Computed values

Ge→Se substitution at the NiGe(101)/Ge(111) junction interface, sheet concentration of 0.9×10¹⁴ atoms/cm² by DFT (r2SCAN) (remark: an idealized interface; this method failed its lab check) => shift of the electron barrier (doped less clean) -0.05 eV